Formula & Symmetry & Method & Result \\
\hline
Ti2S & Pnma, orthorhombic & DFT (r2SCAN) & plasma energy ħω_p 2.06 eV; Fermi-surface rms average of vF 1.90 ×10⁵ m/s; ρ·λ 23.3 ×10⁻¹⁶ Ω m²; lowest free-carrier plasma energy 1.56 eV; largest principal value of ωp 2.35 eV; ρ × λ (best axis) 17.9 ×10⁻¹⁶ Ω m² \\
BaMgF4 & Cmc21, orthorhombic & DFT (r2SCAN) & formation enthalpy -4.02 eV/atom \\